Calculated properties

1. Ca on amorphous HfSiO4: r2SCAN with HSE06 band edges (remark: a learned potential made the glass; doubtful) p-type Schottky barrier 5.15 eV
2. HgZn(SCN)4 in I-4: DFT (r2SCAN) valence-band hole effective mass within the ab plane 14 mₑ, hole effective mass along [001] 3.2 mₑ
3. MoZn7 in Fm-3m: DFT (r2SCAN) bulk modulus B 118 GPa
4. As2 Mg2 Ra1 in P$\bar{3}$m1, no. 164: r2SCAN+rVV10 avg. Bader charge (Ra) 1.36 e, avg. Bader charge (Mg) 1.58 e, avg. Bader charge (As) -2.26 e
5. gallium mononitride (GaN), In–Sc complex ($\mathrm{In_{Ga}}$–$\mathrm{Sc_{Ga}}$): hybrid DFT (HSE06) pairing energy for E$_{F}$ at the VBM (positive means attraction) 0.00 eV, pairing energy for E$_{F}$ at midgap (positive means attraction) 0.00 eV, pairing energy for E$_{F}$ at the CBM (positive means attraction) 0.00 eV, pairing energy for neutral pair from neutral constituents (positive means attraction) 0.00 eV
6. cubic ScPd$_{3}$(100) grown on stannite Cu$_{2}$CdGeTe$_{4}$(001): r2SCAN+rVV10 (remark: this method failed a lab check: work of separation) work of separation 1.90 J m⁻²
7. Y2CuAl in P4/mmm: optB88-vdW cell volume per atom 22 Å³ per atom
8. RbVF$_{4}$·2H$_{2}$O(10$\bar{1}$) in C2/c, no. 15, outermost layer H, subsurface FHO: r2SCAN+U out-of-plane displacement of outer hydrogen atoms (positive away from the slab centre) 0.08 Å
9. Fe1 N1 Ni2 Pt1 in P4/mmm, no. 123: r2SCAN + spin-orbit coupling orbital moment per Ni atom (M ∥ c) 0.009 μB, orbital moment per Pt atom (M ∥ c) 0.118 μB, orbital moment per N atom (M ∥ c) 0.000 μB
10. Al1 In1 S3 in Cmc2$_{1}$, no. 36: r2SCAN and r2SCAN+rVV10 (remark: signs depend on the cell's orientation) electro-optic tensor element r$_{23}$ -2.85 pm/V, electro-optic tensor element r$_{13}$ -0.90 pm/V, electro-optic tensor element r$_{42}$ -0.69 pm/V, electro-optic tensor element r$_{33}$ -0.66 pm/V, electro-optic tensor element r$_{51}$ 0.34 pm/V
11. barium zirconium borate (BaZr(BO$_{3}$)$_{2}$) in R$\bar{3}$, no. 148, H interstitial ($\mathrm{H_{i}}$): r2SCAN with HSE06 band edges ε(+1/-1) − E$_{v}$ 3.58 eV, E$_{c}$ − ε(+1/-1) 2.48 eV
12. H9 P1 Si3 in P2$_{1}$/c, no. 14: hybrid DFT (HSE06) theoretical minimum direct energy gap 5.15 eV, theoretical band gap including spin-orbit coupling 5.08 eV
13. Ga2 Ge4 Sr3 in C2/m, no. 12: DFT (r2SCAN) electronic DOS at the Fermi energy 0.072 per eV per atom
14. Pt3Ga2Si4 in I4/mmm, (102) surface: DFT (r2SCAN) surface energy 1.1 J m⁻²
15. Ge1 In2 Li2 S6 in Cc, no. 9, mobile holes (h⁺): HSE06 + spin-orbit coupling (S²σ/τ)_max at room temperature 7.7 ×10¹⁰ W/(m K² s), (S²σ/τ)_max at T = 600 K 19 ×10¹⁰ W/(m K² s)
16. LaRhAl6 in P4/mmm, (001) surface, ending in La over Al: DFT (r2SCAN) electron work function 2.6 eV